Calculated properties

compound	space group	theory	Cp(300 K) from r2SCAN [J/(mol K)]	experimental value
Ti3InN	Pm-3m	r2SCAN, quasi-harmonic to first order, at constant pressure, with the electrons' part, if any	111.0	-
ZrW2N4	Pbcn	r2SCAN, quasi-harmonic to first order, at constant pressure, with the electrons' part, if any	121.8	-
Nd₄Zn₁₂PbSnGe₄	Pm, #6	r2SCAN, quasi-harmonic to first order, at constant pressure, with the electrons' part, if any	552	-
9R-Si	-	r2SCAN, quasi-harmonic to first order, at constant pressure, with the electrons' part, if any	19.8	Si (diamond, Fd-3m): heat capacity = 20 J/(mol K) (300 K)
SmCrTeO₆	P3̄1c, #163	r2SCAN, quasi-harmonic to first order, at constant pressure, with the electrons' part, if any	165.6	-
La₂NiIr₃	R3̄m, #166	r2SCAN, quasi-harmonic to first order, at constant pressure, with the electrons' part, if any	150.6	-
Ca₅Al₂Bi₆	Pbam, #55	r2SCAN+rVV10, quasi-harmonic to first order, at constant pressure, with the electrons' part, if any	320	-
LiSn₄Se₈	F4̄3m, #216	r2SCAN+rVV10, quasi-harmonic to first order, at constant pressure, with the electrons' part, if any	315	-
BeTe	F-43m	r2SCAN, quasi-harmonic to first order, at constant pressure, with the electrons' part, if any	42.0	-
SrTe₃O₈	C2/c, #15	r2SCAN, quasi-harmonic to first order, at constant pressure, with the electrons' part, if any	232	-
La₃Al₁₁	Immm, #71	r2SCAN, quasi-harmonic to first order, at constant pressure, with the electrons' part, if any	330	-
CaNdAl₃O₇	Cmm2, #35	r2SCAN, quasi-harmonic to first order, at constant pressure, with the electrons' part, if any	214	-
AgZn₂AlTe₄	I4̄2m, #121	r2SCAN, quasi-harmonic to first order, at constant pressure, with the electrons' part, if any	192.0	-
Mg₃BeSi₂O₈	R3, #146	r2SCAN, quasi-harmonic to first order, at constant pressure, with the electrons' part, if any	223	-
Sc₂ZnN	Cmcm, #63	r2SCAN, quasi-harmonic to first order, at constant pressure, with the electrons' part, if any	88.0	-
GdAgSn	P6₃mc, #186	r2SCAN, quasi-harmonic to first order, at constant pressure, with the electrons' part, if any	75.0	-
Al₂WN₄	R3̄, #148	r2SCAN, quasi-harmonic to first order, at constant pressure, with the electrons' part, if any	112.0	-
ilmenite-type MgGeO₃	R3̄, #148	r2SCAN, quasi-harmonic to first order, at constant pressure, with the electrons' part, if any	89.0	-
rhombohedral Bi	-	r2SCAN+rVV10, quasi-harmonic to first order, at constant pressure, with the electrons' part, if any	25.0	heat capacity = 25.5 J/(mol K) (rhombohedral, 298 K)
HfZr₂N₄	Fd3̄m, #227	r2SCAN, quasi-harmonic to first order, at constant pressure, with the electrons' part, if any	135.1	-
Zn₂GeSiP₄	I4̄, #82	r2SCAN, quasi-harmonic to first order, at constant pressure, with the electrons' part, if any	172.0	-
Sc6Fe16Ga7	Fm-3m	r2SCAN, quasi-harmonic to first order, at constant pressure, with the electrons' part, if any	696	-
Y₅Th₃B₂₀	P1, #1	r2SCAN, quasi-harmonic to first order, at constant pressure, with the electrons' part, if any	465	-
Mn₅Ga₂Al	I4/mmm, #139	r2SCAN, quasi-harmonic to first order, at constant pressure, with the electrons' part, if any	194.4	-